Simulation summary

| Crystal | Space group | Functional | Result |
|---|---|---|---|
| In₂NbTi₃ | No. 164 | DFT (r2SCAN) | energy above hull 0.0 meV/atom; cohesive energy 4.44 eV/atom; states at Fermi level 0.70 per eV per atom; unenhanced Sommerfeld coefficient 9.90 mJ/(mol K²); density 7.04 g/cm³ |
| CoGaZn | No. 47 | DFT (r2SCAN) | energy above hull 0.0 meV/atom; cohesive energy 3.16 eV/atom; states at Fermi level 0.25 per eV per atom; unenhanced Sommerfeld coefficient 1.80 mJ/(mol K²); density 7.31 g/cm³ |
| AlEu₂LiSi₂ | No. 72 | DFT (r2SCAN) | energy above hull 0.0 meV/atom; cohesive energy 3.68 eV/atom; states at Fermi level 0.46 per eV per atom; unenhanced Sommerfeld coefficient 6.48 mJ/(mol K²); density 4.94 g/cm³ |
| CuPtSi | No. 216 | DFT (r2SCAN) | energy above hull 58 meV/atom; cohesive energy 5.15 eV/atom; states at Fermi level 0.40 per eV per atom; unenhanced Sommerfeld coefficient 2.82 mJ/(mol K²); density 10.87 g/cm³; formation energy with spin-orbit coupling -0.386 eV/atom |
| AuBi₃Rh | No. 14 | r2SCAN+rVV10 | energy above hull 62 meV/atom; cohesive energy 3.53 eV/atom; states at Fermi level 0.50 per eV per atom; unenhanced Sommerfeld coefficient 5.85 mJ/(mol K²); density 12.04 g/cm³; formation energy with spin-orbit coupling -0.037 eV/atom |
| Al₃CuSc₂ | No. 194 | DFT (r2SCAN) | energy above hull 6 meV/atom; cohesive energy 4.30 eV/atom; states at Fermi level 0.64 per eV per atom; unenhanced Sommerfeld coefficient 9.06 mJ/(mol K²); density 3.81 g/cm³ |
| Ta3GeB | Cmcm | DFT (r2SCAN) | energy above hull 61 meV/atom; cohesive energy 7.34 eV/atom; states at Fermi level 0.26 per eV per atom; unenhanced Sommerfeld coefficient 3.00 mJ/(mol K²); density 13.88 g/cm³; formation energy with spin-orbit coupling -0.562 eV/atom |
| ZrAgB | P-3m1 | DFT (r2SCAN) | energy above hull 79 meV/atom; cohesive energy 5.41 eV/atom; states at Fermi level 0.38 per eV per atom; unenhanced Sommerfeld coefficient 2.73 mJ/(mol K²); density 7.68 g/cm³ |
| K2TlPbCl6 | P21/c | r2SCAN+rVV10 | energy above hull 75 meV/atom; cohesive energy 3.14 eV/atom; states at Fermi level 0.18 per eV per atom; unenhanced Sommerfeld coefficient 4.3 mJ/(mol K²); density 3.88 g/cm³; formation energy with spin-orbit coupling -1.580 eV/atom |
| Ga₂Mn₂Si | No. 164 | DFT (r2SCAN) | energy above hull 112 meV/atom; cohesive energy 3.50 eV/atom; states at Fermi level 0.42 per eV per atom; unenhanced Sommerfeld coefficient 4.90 mJ/(mol K²); density 6.39 g/cm³ |
| CaRhIr2Ga4 | R-3m | DFT (r2SCAN) | energy above hull 52 meV/atom; cohesive energy 4.75 eV/atom; states at Fermi level 0.37 per eV per atom; unenhanced Sommerfeld coefficient 7.04 mJ/(mol K²); density 9.99 g/cm³; formation energy with spin-orbit coupling -0.600 eV/atom |
| Hf₂Rh₂Sc | No. 63 | DFT (r2SCAN) | energy above hull 57 meV/atom; cohesive energy 6.28 eV/atom; states at Fermi level 0.63 per eV per atom; unenhanced Sommerfeld coefficient 7.40 mJ/(mol K²); density 11.19 g/cm³; formation energy with spin-orbit coupling -0.761 eV/atom |